NiAs-type titanium monoselenide by r²SCAN => net moment 0.00 μB/formula unit
Sc7SiS5 (space group Cmcm) by r²SCAN => total magnetic moment 0.00 μB/formula unit
Ti4Cr2CN (space group P-3m1, #164) by GGA-PBE (remark: another spin order may be lower) => total magnetic moment 3.96 μB per formula unit
Cs2KLi3Sb2 (space group R3m) by r²SCAN => magnetic moment per formula unit 0.00 μB